Calculated properties

Formula  Symmetry  Functional  Average volume per atom [Å³/atom]
cubic intermetallic Ca2PdAu  Fm-3m  OFR2  22